Computed values

rock-salt SrO (Fm-3m), biaxially strained by +2.25% in the (001) plane, cell otherwise fixed / HSE06@PBE / calculated bandgap: 4.9 eV [measured: unstrained SrO (NaCl type, Fm-3m): band gap = 6.0 eV (approximate)]
PdRuSi2 (P4/mmm) / r²SCAN+SOC / C13: 185.5 GPa / C33: 225.2 GPa / C44: 50.15 GPa / isotropic Poisson ratio (VRH): 0.385 / vL (polycrystal): 5.803 km s⁻¹ / transverse acoustic velocity vT in polycrystalline form: 2.511 km s⁻¹
SrSiP2 (I-42d) / r²SCAN+rVV10 / shear modulus of elasticity: 31 GPa / E: 79 GPa
In4GdTe5 (I4/m) / r²SCAN+rVV10 / volume per atom: 31 Å3/atom
zinc-blende GaAs (F-43m), (110) face, 6.1 Å thin film / HSE06@PBE / calculated minimum vertical band gap: 1.606 eV [measured: bulk GaAs (cubic, F-43m): band gap = 1.42 eV (direct)]
Zn2PbO4 (Imma) / r²SCAN / calculated density: 7.77 g/cm^3 / cohesion energy: 3.77 eV per atom
stangersite (SnGeS3) (P21/c) / PBE / calculated density: 3.42 g/cm^3 / energy above the lowest-energy combination of other phases: 44 meV per atom / cohesion energy: 3.57 eV per atom [measured: density = 3.879 g/cm³ (monoclinic, calculated from X-ray cell)]
CoRbCs2F6 (Fm-3m) / r²SCAN+U / energy cost of F2 loss: 5.13 eV per molecule / first-step weight loss due to F2 release: 3.6 %
GaPd4Mg3 (Im-3m) / PBEsol / volume per atom: 15 Å3/atom
NiFeI2Br2, isolated sheet / LDA / magnetization M: 1.0 Bohr magnetons per atom
delta-HfN / r²SCAN (remark: without LO-TO splitting) / highest phonon wavenumber at q = 0 (without LO–TO splitting): 493 1/cm
Al3Pt2 (P-3m1), at p = 5 GPa / PBEsol / electron-phonon resistivity at 300 K: 6 μΩ cm
MgGeO2 (P4mm) / rev-vdW-DF2 / calculated minimum vertical band gap: 2.291 eV
AlCuNi (Cm) / PBE / a: 10.72 angstrom / cell length b: 2.730 angstrom / c lattice constant: 5.202 angstrom / calculated density: 6.684 g/cm^3 / nearest-neighbor distance averaged over all atoms: 2.483 angstrom / angle β between the conventional lattice vectors a and c: 103.3 °
Al2ZnO4 spinel (Fd-3m) / PBEsol / a: 8.112 angstrom [measured: a = 8.085 Å (gahnite, spinel, 299 K, X-ray diffraction)]
FeSi-type CoSi / PBEsol / a: 4.386 angstrom / calculated density: 6.849 g/cm^3 / nearest-neighbor distance averaged over all atoms: 2.298 angstrom / shortest center-to-vertex distance in the Co coordination polyhedron: 2.298 angstrom / d_max from Co to its first coordination shell: 2.698 angstrom [measured: a = 4.444 Å (B20), density = 6.5 g/cm³ (B20)]
Ca3LiN5 (R3m), spin polarization neglected / PBE / calculated density: 2.61 g/cm^3 / cohesion energy: 4.23 eV per atom / DOS at EF: 0.59 per eV per atom
Mo3Al (Pm-3m), on the lattice of Mo3Ni / PBEsol / nearest-neighbor distance averaged over all atoms: 2.707 angstrom / avg. NN distance at the Al site (12 neighbors): 2.707 angstrom
rock-salt SrS (Fm-3m) / PBEsol / isotropic shear modulus μ (Hill approximation): 34.59 GPa / aggregate Young's modulus Y (VRH): 85.28 GPa / C11: 122.9 GPa / C12: 18.36 GPa / C44: 26.09 GPa
rock-salt ZrN (Fm-3m), under biaxial strain of -0.75% in the (001) plane / WC (remark: without LO-TO splitting) / highest phonon wavenumber at q = 0 (without LO–TO splitting): 516 1/cm
PbAg2BaS3 (R-3m) / HSE06 / ΔHf: -0.9 eV per atom
MnCr2Si6 (Immm) / PBE / shear modulus of elasticity: 158 GPa / E: 372 GPa
ordered GaI0.5Cl3.5 (C2) / HSE06 / calculated minimum direct energy gap: 3.15 eV
A7 Sb, under biaxial strain of +2% in the (10-10) plane / PBEsol (remark: doubtful) / e-ph coupling constant: 0.185 / electronic mean free path at room temperature: 25.68 nm
InNaO2 (R-3m), uniaxially strained by -2.25% along [0001] / SevenNet-0 (machine-learned potential) / elastic strain energy: 2.665 meV per atom / uniaxial stress (tension positive): -2.918 GPa
Ni2MgSb (Fm-3m) / PBEsol (remark: doubtful: differences from other cells or methods may come from unequal k-meshes, smearings or other settings) / lowest zone-center optical phonon frequency (negative if imaginary): 109.4 1/cm
gamma-TiAl (P4/mmm), +3% biaxial strain in the (001) plane / r²SCAN (remark: without LO-TO splitting) / highest phonon wavenumber at q = 0 (without LO–TO splitting): 310 1/cm
Ag2CuMnO4 (C2/m) / r²SCAN+U / ΔHf: -1.0 eV per atom
AgNbMoO6 (P-421m), gap: HSE06, wavelength: 589, thickness: 500 / r²SCAN with independent particles and HSE06's gap / difference in optical absorption threshold between polarizations: 0.04 eV / absorption coefficient at 589 nm: 0.00 per μm / electronic contribution to the relative permittivity at the independent-particle level: 5.73 / Abbe number: 12.9
Cs2Te5 (Cmcm) / HSE06 / calculated bandgap: 0.9 eV
Mo5GeB2 (I4/mcm) / r²SCAN / calculated density: 9.27 g/cm^3 / energy above the lowest-energy combination of other phases: 27 meV per atom / cohesion energy: 5.87 eV per atom / DOS at EF: 0.60 per eV per atom
HfSiC2 (R3m), under biaxial strain of +2% in the (0001) plane / PET-MAD-S 1.6+D3(BJ) (machine-learned potential) / volume per atom: 13 Å3/atom